Compound & Symmetry & Theory & Maximum p-type thermoelectric figure of merit at 900 K (κ_L scaled from 300 K) \\
\hline
Zn2AsI & I-42d, No. 122 & derived from AMSET without the carriers' screening of phonons (r2SCAN's bands fitted to HSE06's, with spin-orbit coupling), and from the phonons' Boltzmann equation (r2SCAN) & 1.169 \\